Within r2SCAN+U, Cu4PtO5 (P2/m) is found to have a magnitude of the Cu spin magnetic moment with spin-orbit coupling of 0.58 μB and a magnitude of the O spin magnetic moment with spin-orbit coupling of 0.08 μB.